Task: estimate the RPBE result for orthorhombic perovskite sodium manganese trifluoride.
Answer: volume of the conventional unit cell 280.6 Å³, number of atoms in the cell 20 and volume per atom 14.03 Å³

Q: What does r2SCAN give for RhSbV in #216?
A: The unit-cell volume is 221.3 Å³ and the number of atoms in the cell is 12.

Q: What does r2SCAN give for HgO₃Pb in #161?
A: The cell volume V (hexagonal axes, 30 atoms) is 422.7 Å³ and the volume per atom is 14.09 Å³.

Q: What does PBE give for Li3CuB4C4 in P2/m?
A: The cell volume V (Z = 1) is 96.69 Å³ and the volume per atom is 8.057 Å³.

Q: What does BEEF-vdW give for ordered ScTe₀.₅S₀.₅ in #160?
A: The unit-cell volume (hexagonal axes, 12 atoms) is 256.4 Å³.

Task: estimate the optB88-vdW result for ordered In₀.₇₅Ga₀.₂₅Se in #221.
Answer: unit-cell volume 202.2 Å³ and number of atoms in the cell 8

Task: estimate the PBE result for Au₃Pd in #12.
Answer: volume of the conventional unit cell (16 atoms) 275.8 Å³

Q: What does r2SCAN+rVV10 give for cesium metaphosphate in #57?
A: The conventional cell volume (20 atoms) is 405.8 Å³.

Task: estimate the PBEsol result for Au₂NiSi in #119.
Answer: unit-cell volume (Z = 2) 115.2 Å³

Q: What does PET-OMat-S (machine-learned potential) give for AlCoTi₂ in #123?
A: The unit cell volume is 58.96 Å³ and the number of formula units Z is 1.

Q: What does r2SCAN give for CaZn3Al in I4mm?
A: The cell volume V (10 atoms) is 190.5 Å³.

Q: What does PBEsol give for Au₂InNi₂Pd in #156?
A: The cell volume V (Z = 1) is 89.24 Å³.

Q: What does r2SCAN give for Ga2SSe2 in I41md?
A: The cell volume (Z = 4) is 553.1 Å³.

Q: What does SevenNet-l3i5 (machine-learned potential) give for FeN2 in Pnnm?
A: The unit cell volume is 46.07 Å³ and the number of formula units Z is 2.

Task: estimate the PBEsol result for P-AlCTi₃.
Answer: volume of the unit cell (5 atoms) 70.99 Å³

Task: estimate the PBEsol result for AlB2-type hafnium diboride in #191.
Answer: volume of the conventional unit cell 29.19 Å³ and number of formula units Z 1